DFT results

Ca(OH)F [Pnma] was studied in r²SCAN, where its magnetic moment per formula unit equals 0.00 μB.
Within rev-vdW-DF2, molybdenum triiodide [C2/m] is found to have a magnetic moment per formula unit of 0.00 μB.
GdAg₂₄Rh₇F₄₈ [P1̄] was studied in r²SCAN (remark: the magnetic order is undecided), where its magnetic moment per formula unit equals 7.00 μB.
Within r²SCAN, Zr3ReIn [I4mm] is found to have a magnetic moment per formula unit of 0.00 μB.
Within LDA, Fe₉CoPt₂ [P2/m] (remark: another spin order may be lower) is found to have a magnetic moment per formula unit of 25.89 μB.
V₂MnGaO₆ [R3] was studied in GGA-PBEsol (remark: another spin order may be lower), where its magnetic moment per formula unit equals 8.0 μB.
tetragonal Mn₃Ga was studied in WC, where its magnetic moment per formula unit equals 1.79 μB.
Within rVV10, V2Se3Te [R3m] (remark: another spin order may be lower) is found to have a magnetic moment per formula unit of 1.82 μB.
Ta₅B₃N [Cmcm] was studied in r²SCAN, where its magnetic moment per formula unit equals 0.00 μB.
La₄Bi₂Te [I4/mmm] was studied in r2SCAN+rVV10 (remark: the magnetic order is undecided), where its magnetic moment per formula unit equals 0.3 μB.
Within r2SCAN0, LiMgCl₃ [C2/m] is found to have a magnetic moment per formula unit of 0.00 μB.
Ba3FeRuZnO9 [P3m1] was studied in r²SCAN (remark: not the ground state), where its magnetic moment per formula unit equals 6.0 μB.
Within r2SCAN+U, Ti₂VO₅ [C2/c] is found to have a magnetic moment per formula unit of 0.00 μB.
Within r²SCAN, TiPtSi [Pnma] is found to have a magnetic moment per formula unit of 0.00 μB.
α-gallium orthophosphate [P3₁21] was studied in r²SCAN, where its magnetic moment per formula unit equals 0.00 μB.
Fr₄RbHg₃F₁₂ [Im3̄m] was studied in r²SCAN, where its magnetic moment per formula unit equals 1.0 μB.
Within r²SCAN, CaCd₂P₂ [P3̄m1] is found to have a magnetic moment per formula unit of 0.00 μB.
Within HSE, CoPt₂Cu₃ [Pmmm] (remark: another spin order may be lower) is found to have a magnetic moment per formula unit of 2.67 μB.
CrAu₅ [Cmmm] was studied in r²SCAN, where its magnetic moment per formula unit equals 0.00 μB.
Within r²SCAN, TiPtPb [F4̄3m] is found to have a magnetic moment per formula unit of 0.00 μB.
V2PBr [Amm2] was studied in GGA-PBE, where its magnetic moment per formula unit equals 0.00 μB.
Within r2SCAN+rVV10, Ba₄BiTe₂ [I4₁/amd] is found to have a magnetic moment per formula unit of 0.94 μB.
TlO(OH) [Pnma] was studied in r²SCAN, where its magnetic moment per formula unit equals 0.00 μB.
MnFeAuC [P2/m] was studied in HSE (remark: another spin order may be lower), where its magnetic moment per formula unit equals 6.16 μB.
Within r2SCAN+rVV10, GaAlSb2 [P3m1] is found to have a magnetic moment per formula unit of 0.00 μB.
Within GGA-PBEsol, lead metaniobate [R3m] is found to have a magnetic moment per formula unit of 0.00 μB.
BaHSi2B2O8F [P1] was studied in r²SCAN, where its magnetic moment per formula unit equals 0.00 μB.
Pb₂NiF₆ [P3̄m1] was studied in r2SCAN+U+rVV10, where its magnetic moment per formula unit equals 0.00 μB.
Within r²SCAN, MoSiC₂ [R3m] is found to have a magnetic moment per formula unit of 0.00 μB.
Rb₂KAg₉Au₆ [Cmmm] was studied in r²SCAN, where its magnetic moment per formula unit equals 0.00 μB.
Sr₆Gd₂Al₄O₁₅ [C2] was studied in r²SCAN, where its magnetic moment per formula unit equals 14.00 μB.
alpha-lithium aluminum oxide [R3̄m] was studied in r2SCAN0, where its magnetic moment per formula unit equals 0.00 μB.